DFT results

PET-OMat-S (machine-learned potential) run on orthorhombic Pd5Cd in #65 finished: volume of the conventional unit cell = 192.1 Å³, number of atoms in the cell = 12
HSE06 run on Mn5Ta4O15 in P3c1 finished: volume of the conventional unit cell (48 atoms) = 547.2 Å³
HSE06 run on orthorhombic SiSeS in #65 finished: volume of the conventional unit cell (12 atoms) = 445.7 Å³
PBEsol run on monoclinic Ag4Pb2SiGeS8 in #5 finished: volume of the conventional unit cell = 741.1 Å³, number of atoms in the cell = 32
r²SCAN run on Ti3WC3N in R3m finished: volume of the conventional unit cell (hexagonal axes, Z = 3) = 240.2 Å³
r²SCAN run on triclinic CoNi9Al2 in #2 finished: volume of the conventional unit cell (Z = 1) = 130.6 Å³
r²SCAN run on trigonal UCu2P2 in #164 finished: volume of the conventional unit cell (Z = 1) = 84.40 Å³, volume per atom = 16.88 Å³
PET-OMat-S (machine-learned potential) run on Ta2VCrCo2 in C2/m finished: volume of the conventional unit cell = 162.3 Å³, number of formula units Z = 2
AM05 run on tetragonal GeSe2 in #141 finished: volume of the conventional unit cell (Z = 4) = 251.7 Å³, volume per atom = 20.97 Å³
r²SCAN run on monoclinic Ba4IrSn in #15 finished: volume of the conventional unit cell (Z = 4) = 958.1 Å³
r²SCAN run on Zr3AlN in Cmcm finished: volume of the conventional unit cell = 350.0 Å³, number of formula units Z = 4
r²SCAN run on SrLaTiMoO6 in Pc finished: volume of the conventional unit cell (20 atoms) = 250.4 Å³, volume per atom = 12.52 Å³
r²SCAN run on Ti2SnC MAX phase in P63/mmc finished: volume of the conventional unit cell (Z = 2) = 119.0 Å³
r²SCAN run on monoclinic Y2CrO6 in #7 finished: volume of the conventional unit cell = 234.0 Å³, number of atoms in the cell = 18, volume per atom = 13.00 Å³
HSE06 run on orthorhombic ZnSiPSb in #24 finished: volume of the conventional unit cell = 369.0 Å³, number of formula units Z = 4, volume per atom = 23.06 Å³
r²SCAN run on YIn(PO4)2 in I-4m2 finished: volume of the conventional unit cell (24 atoms) = 276.5 Å³
r²SCAN run on cubic Co2MnGe in #225 finished: volume of the conventional unit cell (Z = 4) = 183.7 Å³
r²SCAN run on monoclinic LaYO3 in #11 finished: volume of the conventional unit cell (10 atoms) = 187.1 Å³
r²SCAN run on Mn2Ni9Zn in P4/mmm finished: volume of the conventional unit cell = 133.2 Å³, number of atoms in the cell = 12
r2SCAN+rVV10 run on orthorhombic NdNiSnH in #62 finished: volume of the conventional unit cell (16 atoms) = 263.5 Å³
HSE06 run on Mg4NbO5 in I4/m finished: volume of the conventional unit cell (Z = 2) = 197.0 Å³
PBEsol run on tetragonal Li2CN2 in #139 finished: volume of the conventional unit cell = 116.5 Å³, number of formula units Z = 2, volume per atom = 11.65 Å³
r2SCAN+SOC run on monoclinic Ta3NbAs4Se4 in #5 finished: volume of the conventional unit cell = 454.8 Å³, number of formula units Z = 2, volume per atom = 18.95 Å³
r²SCAN run on IrCuZnGa in I-4m2 finished: volume of the conventional unit cell = 106.2 Å³, number of atoms in the cell = 8, volume per atom = 13.28 Å³